Computed values

MACE-MPA-0 (machine-learned potential) gives TiTaAl$_{6}$ [C2/m] a volume of the unit cell (16 atoms) of 246.4 Å³. r2SCAN+SOC gives Ca2AgCd [Fm-3m] a cell volume V of 422.3 Å³, a number of atoms in the cell of 16 and a volume per atom of 26.39 Å³.